GaSi5 in P-3m1
functional: r2SCAN meta-GGA
magnetic moment: 0.00 μB/formula unit

HgGa2S3Br2 in Amm2
functional: r2SCAN+rVV10
magnetic moment: 0.00 μB/formula unit

Zn2(NH3)H(BH4)2(NH2) in P1
functional: DFT (PBE)
magnetic moment: 0.00 μB/formula unit

CsCl-type NpAs in Pm-3m
functional: r2SCAN meta-GGA
magnetic moment: 3.92 μB/formula unit

TlCrF6 in R-3
functional: HSE06 hybrid DFT
remark: another spin order may be lower
magnetic moment: 3.00 μB/formula unit

orthorhombic NiGe
functional: DFT (PBEsol)
magnetic moment: 0.00 μB/formula unit

TaCo2 in Fd-3m
functional: WC
magnetic moment: 0.31 μB/formula unit

Li2CrOF5 in Cm
functional: revPBE0
remark: another spin order may be lower
magnetic moment: 1.00 μB/formula unit

LuScCl4 in P-3m1
functional: r2SCAN+rVV10
remark: the magnetic order is undecided
magnetic moment: 0.00 μB/formula unit

Mo2Fe3Si in P63/mmc
functional: r2SCAN meta-GGA
magnetic moment: 7.4 μB/formula unit

Rh2O3(II)-type Ga2O3
functional: r2SCAN meta-GGA
magnetic moment: 0.00 μB/formula unit

La7NiThTa7O32 in P1
functional: r2SCANh
magnetic moment: 0.00 μB/formula unit